crystal, space group, system, theory, remark, result
Mn₂CaAsN, Cmcm, -, DFT-r2SCAN, -, modulus of rigidity 52.9 GPa; Young's modulus E 128 GPa; lateral contraction ratio ν 0.21; ρ_calc 4.98 g/cm3; K 72.6 GPa; A_U 0.24
melt-quenched amorphous Si₃N₄, -, "S_Si center, averaged over sites", DFT-HSE06, this method missed its lab check in oxides; a learned potential made the glass, vertical transition level (+1 → 0) relative to the valence band maximum 1.74 eV; energy separation from the vertical +1 → 0 level up to the conduction band edge 2.46 eV; vertical transition level (-1 → 0) relative to the valence band maximum 0.61 eV; energy separation from the vertical -1 → 0 level up to the conduction band edge 3.60 eV
Ce₃KRb₄Se₈, R3̄m, -, r2SCAN+rVV10, -, Ce 5d projected DOS at the Fermi level (states/eV per Ce atom) 0.006; Ce 4f projected DOS at the Fermi level (states/eV per Ce atom) 5.00; Se 4p projected DOS at the Fermi level (states/eV per Se atom) 0.005
GdCo4B4, P42/nmc, -, DFT-r2SCAN, -, maximum on-site magnetic moment 6.96 μB; spontaneous magnetization 1.28 T; abs(P(E_F)) 63 %; energy by which FM order is favored over the best competing order 11 meV per magnetic atom
AuCoBa₂N, P4/mmm, -, DFT-PBEsol, -, formation energy from the elements -0.59 eV/atom
PdPr₂BaO₅, P4/mbm, temp. 300 K, DFT-r2SCAN, -, "lattice contribution to the thermal conductivity 2.8 W/(m·K); isotopically pure lattice thermal conductivity 2.8 W/(m·K); lattice thermal conductivity including grain-boundary scattering (100 nm grains) 2.3 W/(m·K); phonon thermal diffusivity D_ph 1.2 mm²/s; C_V 2.29 MJ/(m³ K); anharmonic linewidth/frequency (heat-capacity-weighted, %) 2.9"
Co₂K₃F₇, C2, -, r2SCAN+U and HSE06, signs depend on the cell's orientation, piezoelectric modulus d14 -0.1 pC/N; piezoelectric modulus d16 -0.2 pC/N; piezoelectric modulus d21 -0.1 pC/N; piezoelectric modulus d22 0.3 pC/N; piezoelectric modulus d23 -0.1 pC/N; piezoelectric modulus d25 -0.3 pC/N
RhRbCsF₆, P3m1, -, DFT-HSE06, -, max abs(m) in Rh atomic spheres 0.63 μB
GdCuO2, R-3m, -, DFT-r2SCAN, -, vibrational free energy F_vib at T = 50 K 52 meV atom⁻¹; vibrational free energy F_vib at T = 100 K 49 meV atom⁻¹; vibrational free energy F_vib at T = 200 K 34 meV atom⁻¹; vibrational free energy F_vib at T = 298 K 11 meV atom⁻¹; vibrational free energy F_vib at T = 600 K -99 meV atom⁻¹; vibrational free energy F_vib at T = 1000 K -301 meV atom⁻¹
NaPbF3, R3c, -, DFT-r2SCAN, -, formation energy from the elements -2.70 eV/atom
C₂H₈CaN₈O₆, C2/c, -, r2SCAN+rVV10 shifted to the HSE06 gap, -, RI (long-wavelength limit) 1.73; ion-clamped dielectric constant 2.99; RI at 589 nm 1.77; static electronic birefringence 0.244; birefringence at a wavelength of 589 nm 0.271; constringence 24
CdB₂H₈, P4₂nm, conduction-band electrons, r2SCAN + SOC, -, thermopower at 300 K for a doping level of 1e+18 cm⁻³ -383 μV K⁻¹; thermopower at 300 K for a doping level of 1e+19 cm⁻³ -195 μV K⁻¹; thermopower at 300 K for a doping level of 1e+20 cm⁻³ -65 μV K⁻¹
ZnAg₂Pd₂, I4/mmm, -, DFT-r2SCAN, -, modulus of rigidity 44 GPa; Young's modulus E 120 GPa
Rh(100) (Fm3̄m)/PbTiO₃(100) (Pm3̄m), -, -, r2SCAN+rVV10, -, minimum interfacial distance 2.05 angstrom; interface dipole barrier 0.98 eV
CoMn₂, I4₁/amd, -, DFT-PBEsol, not the ground state; doubtful, elastic stiffness constant C13 132.7 GPa; elastic stiffness constant C33 314.3 GPa; elastic stiffness constant C44 196.7 GPa; highest spin moment of any atom 1.710 μB; isotropic Poisson ratio (VRH) 0.206; aggregate compressional wave velocity V_P 6.606 km s⁻¹
NbLuO₄, P2/c, -, DFT-r2SCAN, -, energy above hull (E_hull) 0.0 meV atom⁻¹; atomisation energy per atom 7.11 eV/atom; ρ_calc 7.80 g/cm3
tetragonal PdO, -, conduction-band electrons, r2SCAN + SOC, "The undoped crystal's own electrons and holes change the coefficient by 10 μV/K or more up to 10²¹ per cm³ at 300 K, up to 10²¹ at 600 K and up to 10²¹ at 900 K, and the second set's often at heavier doping and lower temperature too. Those values, of which some even have their sign reversed, hang on the overlap, and on giving electrons and holes the same relaxation time. r2SCAN can close a real gap", thermopower at 600 K for a doping level of 1e+18 cm⁻³ 24 μV K⁻¹; thermopower at 600 K for a doping level of 1e+19 cm⁻³ 23 μV K⁻¹; thermopower at 600 K for a doping level of 1e+20 cm⁻³ 19 μV K⁻¹; thermopower at 600 K for a doping level of 1e+21 cm⁻³ -22 μV K⁻¹
MgGe(SO4)3, R3c, -, DFT-r2SCAN, -, ε(0) 6.3
RhCeKS₃, P2₁/m, -, r2SCAN+rVV10, -, formation energy from the elements -1.46 eV/atom
C₄H₆ON₂S₂, P1̄, -, r2SCAN+rVV10, -, formation energy from the elements -0.11 eV/atom
calcium ferrite-type MgAl2O4, Pnma, Al on Mg's site, r2SCAN with HSE06 band edges, -, "PL FWHM (300 K, hole capture, initial charge 0) 0.88 eV"
InRh₅Y₆, Immm, -, DFT-r2SCAN, -, unscreened Drude plasma frequency ħω_p 4.56 eV; minimum Drude plasma frequency over polarization directions 4.44 eV; energy of the lowest plasmon mode 11.18 eV; plasmonic quality factor −ε_1/ε_2 at 633 nm 0.42; solar energy absorption of an opaque layer 40 %; luminous transmittance of a 10 nm thick film 46 %
ZrHfO₄, P1̄, "N_O center, 2i site at (0.43, 0.17, 0.34)", DFT-HSE06, further charges may be stable, FWHM at 300 K of the luminescence from electron capture by a centre of charge 0 0.67 eV
Ga₆HfMg, P4/mmm, -, DFT-r2SCAN, -, density of states at the Fermi energy including spin-orbit interaction 0.35 per eV per atom